{"compound": "AgGaSiO4", "space_group": "R3c", "method": "DFT (PBEsol)", "volume of the unit cell (hexagonal axes) [Å³]": 2330, "number of atoms in the cell": 126}
{"compound": "Y-Lu-Sc-Pd compound Y2LuSc3Pd6", "space_group": "Immm, orthorhombic", "method": "r2SCAN meta-GGA", "volume of the unit cell (Z = 2) [Å³]": 466.5, "volume per atom [Å³]": 19.44}
{"compound": "Y-Ag-Al compound Y3Ag3Al8", "space_group": "Immm, orthorhombic", "method": "r2SCAN meta-GGA", "volume of the unit cell [Å³]": 541.0, "number of formula units Z": 2}
{"compound": "silver tantalate (AgTaO3)", "space_group": "R-3c, rhombohedral", "method": "DFT (PBE)", "volume of the unit cell (hexagonal axes) [Å³]": 373.6, "number of formula units Z": 6, "volume per atom [Å³]": 12.45}